First-principles data

We ran r2SCAN+SOC on monoclinic Zn2HgAsI3 (Pm) and found that its unit-cell volume (7 atoms) is 242.8 Å³.
When Sc5Pb3 (P63/mcm) is calculated with rev-vdW-DF2, the volume of the unit cell (16 atoms) is 383.4 Å³.
We ran DFT-r2SCAN on monoclinic lithium borohydride (Cc) and found that its conventional cell volume (24 atoms) is 198.2 Å³.
We ran BEEF-vdW on tetragonal Li2HgS2 (I4/mmm) and found that its unit cell volume is 210.2 Å³, its number of atoms in the cell is 10 and its volume per atom is 21.02 Å³.
When CdGaSbTe (R3m) is calculated with DFT-r2SCAN, the unit cell volume (hexagonal axes) is 382.3 Å³ and the number of atoms in the cell is 12.
When trigonal CdHgZnTe3 (P3m1) is calculated with DFT-PBEsol, the volume of the conventional unit cell (Z = 1) is 191.9 Å³.
When W7Ni8Pd9 (Pmmm) is calculated with DFT-r2SCAN, the unit cell volume (24 atoms) is 324.7 Å³.
We ran MACE-MPA-0 (machine-learned potential) on tetragonal SnWO5 (I4mm) and found that its cell volume (14 atoms) is 271.3 Å³.
We ran EAM (force field) on PtAg3 (Pm-3m) and found that its cell volume is 63.72 Å³ and its number of atoms in the cell is 4.
We ran DFT-r2SCAN on monoclinic germanium arsenide (C2/m) and found that its conventional cell volume (Z = 20) is 1088 Å³ and its volume per atom is 27.20 Å³.
When hexagonal ZrFe6Ge6 (P6/mmm) is calculated with DFT-PBEsol, the unit cell volume is 170.4 Å³ and the number of atoms in the cell is 13.
We ran DFT-r2SCAN on V2OsN (P-6m2) and found that its unit cell volume (4 atoms) is 45.08 Å³.
We ran DFT-r2SCAN on orthorhombic Li5N (Immm) and found that its unit cell volume (12 atoms) is 169.8 Å³.
When bcc calcium is calculated with DFT-PBEsol, the unit cell volume (2 atoms) is 81.10 Å³.
When tetragonal CoNiSi4 (P4/nmm) is calculated with DFT-PBE, the conventional cell volume (12 atoms) is 157.9 Å³ and the volume per atom is 13.16 Å³.
We ran rMS-RPBEl on hcp Ni (P63/mmc) and found that its unit cell volume (2 atoms) is 21.17 Å³.
When β-cadmium oxalate is calculated with DFT-r2SCAN, the unit cell volume (Z = 2) is 164.9 Å³.
When monoclinic ScP2O2N3 (P2_1/c) is calculated with DFT-r2SCAN, the volume of the unit cell (Z = 4) is 339.5 Å³ and the volume per atom is 10.61 Å³.
We ran DFT-r2SCAN on cubic Pd5O8 (F-43m) and found that its cell volume V (Z = 4) is 662.7 Å³.
We ran DFT-PBEsol on Li2AgHF2 (P-3m1) and found that its unit cell volume (6 atoms) is 59.57 Å³.
When BaHfSe3 (C2/c) is calculated with r2SCAN+rVV10, the unit cell volume (20 atoms) is 564.8 Å³ and the volume per atom is 28.24 Å³.
When orthorhombic Ga3AlBi3N (Pmm2) is calculated with HSEsol, the volume of the unit cell is 184.6 Å³, the number of formula units Z is 1 and the volume per atom is 23.08 Å³.
When skutterudite YRu4P12 is calculated with DFT-r2SCAN, the unit cell volume is 521.9 Å³, the number of atoms in the cell is 34 and the volume per atom is 15.35 Å³.
When rhombohedral BaLa2HfO6 (R3) is calculated with DFT-r2SCAN, the unit cell volume (hexagonal axes, 30 atoms) is 507.2 Å³.